Q: What does DFT (r2SCAN) give for monoclinic Ba₃Ag₂Ge₄ [C2/m]?
A: The energy above hull is 35 meV/atom, the cohesive energy is 3.59 eV/atom, the states at Fermi level is 0.55 per eV per atom, the unenhanced Sommerfeld coefficient is 11.61 mJ/(mol K²) and the density is 5.93 g/cm³.

Task: estimate the DFT (r2SCAN) result for orthorhombic YbCl₂ [Pbca].
Answer: isochoric heat capacity (50 K) 30.0 J/(mol K), isochoric heat capacity (100 K) 54.0 J/(mol K), isochoric heat capacity (200 K) 68.4 J/(mol K), isochoric heat capacity (298 K) 71.7 J/(mol K), isochoric heat capacity (600 K) 74.1 J/(mol K) and isochoric heat capacity (1000 K) 74.4 J/(mol K)
Measurements on YbCl2 (Pbca) find a heat capacity of 82.9 J/(mol K) (298 K).

Task: estimate the PBEsol+DMFT result for trigonal VTe₂ [P-3m1] (+1.2% [1-100]/[0001] shear strain).
Answer: electronic heat capacity coefficient γ 21.126 mJ/(mol K²)

Task: estimate the DFT (r2SCAN) result for rhombohedral BaCu₄P₂ [R-3m].
Answer: energy above hull 46 meV/atom, cohesive energy 3.93 eV/atom, states at Fermi level 0.25 per eV per atom, unenhanced Sommerfeld coefficient 4.06 mJ/(mol K²) and density 6.48 g/cm³

Q: What does DFT (r2SCAN) give for Sc3Au2Zn7 [R-3m]?
A: The energy above hull is 64 meV/atom, the cohesive energy is 2.85 eV/atom, the states at Fermi level is 0.66 per eV per atom, the unenhanced Sommerfeld coefficient is 18.7 mJ/(mol K²), the density is 8.16 g/cm³ and the formation energy with spin-orbit coupling is -0.418 eV/atom.

Q: What does DFT (r2SCAN) give for orthorhombic Ho₂SiO₄Se [Pbcm]?
A: The isochoric heat capacity (50 K) is 33.6 J/(mol K), the isochoric heat capacity (100 K) is 75.2 J/(mol K), the isochoric heat capacity (200 K) is 124.0 J/(mol K), the isochoric heat capacity (298 K) is 150.4 J/(mol K), the isochoric heat capacity (600 K) is 182.4 J/(mol K) and the isochoric heat capacity (1000 K) is 192.8 J/(mol K).

Q: What does PBEsol+DMFT give for FeIr3 [P4/mmm]?
A: The electronic heat capacity coefficient γ is 14.244 mJ/(mol K²).

Q: What does DFT (r2SCAN) give for Sc3PSe2 [C2/m]?
A: The energy above hull is 1 meV/atom, the cohesive energy is 5.28 eV/atom, the states at Fermi level is 0.47 per eV per atom, the unenhanced Sommerfeld coefficient is 6.72 mJ/(mol K²) and the density is 4.50 g/cm³.

Task: estimate the DFT (r2SCAN) result for PtAgAu6 [P4/mmm].
Answer: energy above hull 10 meV/atom, cohesive energy 3.66 eV/atom, states at Fermi level 0.26 per eV per atom, unenhanced Sommerfeld coefficient 4.96 mJ/(mol K²), density 17.95 g/cm³ and formation energy with spin-orbit coupling -0.019 eV/atom

Q: What does DFT (r2SCAN) give for orthorhombic Y₃Mg₂Zr₂ [Cmmm]?
A: The energy above hull is 93 meV/atom, the cohesive energy is 3.85 eV/atom, the states at Fermi level is 0.72 per eV per atom, the unenhanced Sommerfeld coefficient is 11.90 mJ/(mol K²) and the density is 4.29 g/cm³.

Q: What does PBEsol+DMFT give for CrAl [I41/amd]?
A: The electronic heat capacity coefficient γ is 27.24 mJ/(mol K²).

Task: estimate the DFT (r2SCAN) result for rhombohedral In₁₅SnO₂₄ [R-3].
Answer: energy above hull 3 meV/atom, cohesive energy 4.52 eV/atom, states at Fermi level 0.03 per eV per atom, unenhanced Sommerfeld coefficient 3.2 mJ/(mol K²), density 7.01 g/cm³ and formation energy with spin-orbit coupling -1.834 eV/atom

Task: estimate the harmonic phonons in HSE06 (with r2SCAN's Born charges) result for SrCuBS4 [I-4].
Answer: vibrational entropy at 298 K by HSE06 182.0 J/(mol K), harmonic heat capacity at 298 K by HSE06 148.4 J/(mol K), ratio of the lowest phonon gap's upper edge to its lower (1 if there is no gap) by HSE06 1.06, highest phonon at Γ without the LO shift by HSE06 606 cm⁻¹, most imaginary phonon (negative, or 0 if there is none) by HSE06 0 cm⁻¹ and lowest optical phonon at Γ (negative if imaginary) by HSE06 97 cm⁻¹

Task: estimate the PBEsol+DMFT result for tetragonal WPd₂Ag [P4/mmm].
Answer: electronic heat capacity coefficient γ 5.156 mJ/(mol K²)

Q: What does DFT (r2SCAN) give for Y2Au3Zn9 [Cmcm]?
A: The energy above hull is 19 meV/atom, the cohesive energy is 2.69 eV/atom, the states at Fermi level is 0.43 per eV per atom, the unenhanced Sommerfeld coefficient is 14.0 mJ/(mol K²), the density is 9.53 g/cm³ and the formation energy with spin-orbit coupling is -0.441 eV/atom.

Q: What does DFT (r2SCAN) give for tetragonal CaMgSe₂ [P4/mmm]?
A: The isochoric heat capacity (50 K) is 34.4 J/(mol K), the isochoric heat capacity (100 K) is 68.8 J/(mol K), the isochoric heat capacity (200 K) is 89.6 J/(mol K), the isochoric heat capacity (298 K) is 94.8 J/(mol K), the isochoric heat capacity (600 K) is 98.4 J/(mol K) and the isochoric heat capacity (1000 K) is 99.2 J/(mol K).

Q: What does PBEsol+DMFT give for tetragonal LaNiAs₂ [P4/nmm] (ε_biax = +2% in the (001) plane)?
A: The electronic heat capacity coefficient γ is 7.172 mJ/(mol K²).

Task: estimate the PBEsol+DMFT result for Ti3MoAl2 [P4/mmm] (at 8 GPa).
Answer: electronic heat capacity coefficient γ 9.924 mJ/(mol K²)

Task: estimate the PET-OMAD-S (machine-learned potential) result for cubic ZrGe [Fm-3m].
Answer: mean linear thermal expansion coefficient at 300 K 8.856 10⁻⁶/K, mean Grüneisen parameter at 300 K 1.547, heat capacity at constant pressure at 300 K 47.38 J/(mol K) and entropy at 298.15 K 63.40 J/(mol K)

Task: estimate the DFT (r2SCAN) result for orthorhombic La₃Ga₅Al₆ [Pmmn].
Answer: energy above hull 36 meV/atom, cohesive energy 3.92 eV/atom, states at Fermi level 0.30 per eV per atom, unenhanced Sommerfeld coefficient 9.9 mJ/(mol K²) and density 5.24 g/cm³

Q: What does r2SCAN+U give for EuWF6 [C2/m]?
A: The energy above hull is 46 meV/atom, the states at Fermi level is 0.78 per eV per atom, the unenhanced Sommerfeld coefficient is 14.64 mJ/(mol K²), the density is 4.63 g/cm³ and the states at Fermi level with spin-orbit coupling is 0.86 per eV per atom.

Task: estimate the DFT (r2SCAN) result for Zr6Rh2N [C2/m].
Answer: energy above hull 10 meV/atom, cohesive energy 6.39 eV/atom, states at Fermi level 0.87 per eV per atom, unenhanced Sommerfeld coefficient 18.45 mJ/(mol K²) and density 7.52 g/cm³

Task: estimate the r2SCAN+rVV10 result for monoclinic Mn₂TiSe₆ [C2/m].
Answer: energy above hull 17 meV/atom, cohesive energy 3.99 eV/atom, states at Fermi level 0.10 per eV per atom, unenhanced Sommerfeld coefficient 2.07 mJ/(mol K²) and density 5.32 g/cm³

Q: What does r2SCAN+U give for rhombohedral NiSnO₃ [R-3]?
A: The isochoric heat capacity (50 K) is 10.5 J/(mol K), the isochoric heat capacity (100 K) is 35.0 J/(mol K), the isochoric heat capacity (200 K) is 74.0 J/(mol K), the isochoric heat capacity (298 K) is 95.0 J/(mol K), the isochoric heat capacity (600 K) is 116.0 J/(mol K) and the isochoric heat capacity (1000 K) is 121.5 J/(mol K).